r2SCAN+rVV10 run on amorphous tantalum aluminum oxide (Ta0.73Al0.27O2.23) (remark: a learned potential made the glass) finished: optical dielectric constant = 3.85, zero-frequency dielectric constant = 14.7
r2SCAN+rVV10 run on amorphous zirconium titanium niobium tellurium oxide (Zr0.64Ti0.08Nb0.06Te0.22O2.03) (remark: a learned potential made the glass) finished: optical dielectric constant = 4.73, zero-frequency dielectric constant = 21.8
r2SCAN+rVV10 run on amorphous Si92O8 at 2.261 g/cm³ (remark: a learned potential made the glass) finished: optical dielectric constant = 14.8, zero-frequency dielectric constant = 16.2
r2SCAN+rVV10 run on amorphous tin zinc germanium oxide (Sn0.64Zn0.25Ge0.11O1.75) (remark: a learned potential made the glass) finished: optical dielectric constant = 4.20, zero-frequency dielectric constant = 14.4
r2SCAN+rVV10 run on amorphous hafnium aluminum silicon titanium oxide (Hf0.55Al0.25Si0.13Ti0.07O1.875) (remark: a learned potential made the glass) finished: optical dielectric constant = 3.77, zero-frequency dielectric constant = 15.1
r2SCAN+rVV10 run on an amorphous solid of 55.0% N, 45.0% Si by atoms, at 2.8 g/cm³ (remark: a learned potential made the glass) finished: optical dielectric constant = 4.55, zero-frequency dielectric constant = 8.99
r2SCAN+rVV10 run on amorphous Ta55Si45 oxide (remark: a learned potential made the glass) finished: optical dielectric constant = 3.20, zero-frequency dielectric constant = 10.0